DFT results

DFT-r2SCAN gives RaMg2(AsO4)2 [R-3] a volume of the conventional unit cell (hexagonal axes) of 527.3 Å³ and a number of atoms in the cell of 39.

PET-OMat-S (machine-learned potential) predicts that zinc-blende Si0.5Ge0.5 has a volume of the conventional unit cell of 175.6 Å³ and a number of atoms in the cell of 8.

rVV10 gives tetradymite-type Sb2Te2S [R-3m] a volume of the conventional unit cell (hexagonal axes) of 467.4 Å³, a number of formula units Z of 3 and a volume per atom of 31.16 Å³.

revTPSS gives Ti2Rh intermetallic [I4/mmm] a volume of the conventional unit cell of 89.50 Å³, a number of atoms in the cell of 6 and a volume per atom of 14.92 Å³.

DFT-PBEsol gives Cd2AsCl [P3m1] a volume of the conventional unit cell (Z = 1) of 115.0 Å³.

DFT-PBEsol gives Li9NSe3 [Pm-3m] a volume of the conventional unit cell (Z = 1) of 181.5 Å³.

PBE+D3(BJ) predicts that γ-GaSe [R3m] has a volume of the conventional unit cell (hexagonal axes) of 293.0 Å³, a number of formula units Z of 6 and a volume per atom of 24.42 Å³.

MACE-MPA-0 (machine-learned potential) predicts that PbBi2Te4 [I-4m2] has a volume of the conventional unit cell of 514.2 Å³, a number of formula units Z of 2 and a volume per atom of 36.73 Å³.

PET-OMat-S (machine-learned potential) gives Co4PdNi intermetallic [P3m1] a volume of the conventional unit cell of 70.32 Å³ and a number of formula units Z of 1.

r2SCAN+U predicts that Co2VO4 [P41] has a volume of the conventional unit cell (Z = 4) of 295.4 Å³.

DFT-PBEsol predicts that CoAl2Cu intermetallic [P4/mmm] has a volume of the conventional unit cell of 48.24 Å³ and a number of formula units Z of 1.

DFT-r2SCAN predicts that rutile VO2 [P42/mnm] has a volume of the conventional unit cell (6 atoms) of 58.34 Å³.

DFT-PBEsol gives YAl2ScO6 [P1] a volume of the conventional unit cell of 221.7 Å³, a number of formula units Z of 2 and a volume per atom of 11.08 Å³.

RPBE predicts that wurtzite MgTe [P63mc] has a volume of the conventional unit cell of 142.2 Å³, a number of atoms in the cell of 4 and a volume per atom of 35.56 Å³.

DFT-PBEsol gives Ba3Ca3AsP5 [R3] a volume of the conventional unit cell (hexagonal axes) of 1022 Å³ and a number of formula units Z of 3.

r2SCAN+rVV10 gives InAsSe [Cmcm] a volume of the conventional unit cell of 347.0 Å³ and a number of formula units Z of 4.

DFT-r2SCAN predicts that the cadmium lead telluride CdPbTe2 [P4/mmm] has a volume of the conventional unit cell of 126.2 Å³, a number of formula units Z of 1 and a volume per atom of 31.55 Å³.

DFT-PBEsol predicts that Zr4PtCu [Cmmm] has a volume of the conventional unit cell (12 atoms) of 229.7 Å³.

PET-OMat-S (machine-learned potential) gives HfNiSn intermetallic [P63/mmc] a volume of the conventional unit cell of 105.8 Å³, a number of atoms in the cell of 6 and a volume per atom of 17.64 Å³.

PET-OMAD-S (machine-learned potential) gives the molybdenum niobium nitride Mo3NbN4 [Cmmm] a volume of the conventional unit cell of 160.3 Å³, a number of atoms in the cell of 16 and a volume per atom of 10.02 Å³.

WC predicts that the lead tin oxide PbSnO3 [P4mm] has a volume of the conventional unit cell (Z = 1) of 70.51 Å³.

r2SCAN+U predicts that the strontium niobium molybdenum oxide Sr2NbMoO6 [P21/c] has a volume of the conventional unit cell (20 atoms) of 262.2 Å³.

r2SCAN+rVV10 predicts that N [P42/mnm] has a volume of the conventional unit cell of 80.60 Å³, a number of atoms in the cell of 4 and a volume per atom of 20.15 Å³.

DFT-PBE gives BaTeS2 [P-421m] a volume of the conventional unit cell of 220.5 Å³, a number of formula units Z of 2 and a volume per atom of 27.56 Å³.